Computed values

crystal; space group; functional; remark; result
Ni₃Fe₂Co; Cm; DFT (PBEsol); -; "unit cell volume 128.1 Å³; number of formula units Z 2"
BaSrTi2O6; P4mm; rigid-ion Morse (force field); doubtful; "unit cell volume 124.5 Å³; number of atoms in the cell 10"
Ca3Mn2Cu2As4; P-3m1; DFT (r2SCAN); -; "volume of the conventional unit cell 226.2 Å³; number of atoms in the cell 11"
gamma′-trinickel aluminide; -; B3LYP; -; "volume of the unit cell 45.68 Å³; number of formula units Z 1"
digallium pentatelluride (Ga₂Te₅); Cmc2₁; rVV10; -; cell volume (28 atoms) 932.9 Å³
NiCu₃; I4/mmm; DFT (r2SCAN); -; cell volume (8 atoms) 89.32 Å³
Bi2O3; R3; DFT (r2SCAN); -; "volume of the unit cell (hexagonal axes) 3297 Å³; number of atoms in the cell 195; volume per atom 16.91 Å³"
Sb6S2Se3Te4; Cm; PET-OMat-S+D3(BJ) (machine-learned potential); -; "cell volume 845.6 Å³; number of formula units Z 2"
β-beryllium monoxide; -; optPBE-vdW; -; volume of the unit cell (8 atoms) 58.73 Å³
Lu₃FeO₆; Cm; DFT (r2SCAN); -; cell volume V (Z = 2) 271.4 Å³
hexagonal InGaO3; P63/mmc; DFT (PBEsol); -; volume of the unit cell (Z = 2) 115.8 Å³
CdCr₂Te₄; Fd3̄m; DFT (r2SCAN); -; "cell volume 1590 Å³; number of atoms in the cell 56; volume per atom 28.39 Å³"